orthorhombic NiFeO(PO4) (space group #62), (100) slab, O-terminated, with FeO2P beneath, from the bulk band edges by r2SCAN+U -> CBM depth below vacuum 5.97 eV
orthorhombic NiPd4Se (space group #65) by DFT-PBEsol -> ΔEf -0.06 eV per atom